Calculated properties

BeCN2 (I-4m2); TM; unit cell volume (8 atoms): 75.03 Å³
MnPd3Pt (Cmcm); r²SCAN; unit cell volume (Z = 4): 301.0 Å³
L12 Ga3Sc; LDA; unit cell volume (Z = 1): 63.88 Å³; volume per atom: 15.97 Å³
LaSr3Te4 (Cmmm); r2SCAN+rVV10; unit cell volume: 573.3 Å³; number of atoms in the cell: 16; volume per atom: 35.83 Å³
CsNa2Sb (R3m); r²SCAN; unit cell volume (hexagonal axes): 517.5 Å³; number of formula units Z: 3
AgF6FeHg (P-31c); PBE+U; unit cell volume (Z = 2): 267.8 Å³
PtGe2 (Fm-3m); r²SCAN; unit cell volume: 217.9 Å³; number of formula units Z: 4
Ag2FrRbTe2 (P-3m1); PET-MAD-S 1.6 (machine-learned potential); unit cell volume: 222.1 Å³; number of atoms in the cell: 6; volume per atom: 37.02 Å³
CuInP2Sr (C2/m); r²SCAN; unit cell volume: 484.6 Å³; number of formula units Z: 4
Bi2MgO4 (C2/m); PBEsol; unit cell volume: 207.8 Å³; number of atoms in the cell: 14; volume per atom: 14.84 Å³
HfSe4Zr (I-4m2); PET-OMat-S+D3(BJ) (machine-learned potential); unit cell volume (12 atoms): 302.9 Å³; volume per atom: 25.24 Å³
BO2Rb (R-3c); LAK; unit cell volume (hexagonal axes, 72 atoms): 1143 Å³
AgHS (Aem2); r2SCAN+D3(BJ); unit cell volume (12 atoms): 217.2 Å³
Ag5Au4Ge (P4/mmm); r²SCAN; unit cell volume: 174.6 Å³; number of formula units Z: 1
KMgSb (P6_3/mmc); r2SCAN+rVV10; unit cell volume: 202.6 Å³; number of formula units Z: 2
CTa2Zr (Cmmm); PBEsol; unit cell volume: 127.3 Å³; number of atoms in the cell: 8; volume per atom: 15.91 Å³
Cr3Fe (Pm-3n); r²SCAN (remark: doubtful); unit cell volume (Z = 2): 88.20 Å³
TlBiTe2 (R3m); PBEsol; unit cell volume (hexagonal axes): 411.3 Å³; number of atoms in the cell: 12
HfS3SeTa (Cm); rev-vdW-DF2; unit cell volume: 253.4 Å³; number of atoms in the cell: 12
bcc In; r2SCAN+D3(BJ); unit cell volume (2 atoms): 51.91 Å³
PtSi3Sm (I4mm); r²SCAN; unit cell volume (Z = 2): 176.4 Å³
Si2TiZr (Pmc2_1); PBE; unit cell volume: 131.6 Å³; number of atoms in the cell: 8; volume per atom: 16.45 Å³
AlBGaInP4 (Pm); MACE-MPA-0 (machine-learned potential); unit cell volume: 158.3 Å³; number of atoms in the cell: 8; volume per atom: 19.78 Å³
U3Ni20B6 (Fm-3m); r²SCAN; unit cell volume (Z = 4): 1230 Å³
SSe4SnTeW2 (Cm); rVV10; unit cell volume: 439.8 Å³; number of formula units Z: 2
O3SiZn (R3c); rigid-ion Morse (force field); unit cell volume (hexagonal axes): 265.5 Å³; number of formula units Z: 6; volume per atom: 8.851 Å³
AgH2NaO2 (Pm); MACE-MPA-0 (machine-learned potential) (remark: doubtful: it relaxed to a cell whose proportions differ from the given one's by over 8%); unit cell volume: 71.28 Å³; number of atoms in the cell: 6
Ag3AuHg2O8 (P-1); r²SCAN; unit cell volume (Z = 1): 181.9 Å³; volume per atom: 13.00 Å³
La2MnCrO6 (C2/m); r2SCAN+U; unit cell volume: 240.2 Å³; number of formula units Z: 2
HfS8TiZr2 (C2/m); PET-MAD-S 1.6 (machine-learned potential); unit cell volume: 544.0 Å³; number of atoms in the cell: 24
OZn (P6_3mc); PET-OMat-S (machine-learned potential); unit cell volume (Z = 10): 248.0 Å³
Ag2HgSiTe4 (I-42m); HSE06+D3; unit cell volume: 478.4 Å³; number of formula units Z: 2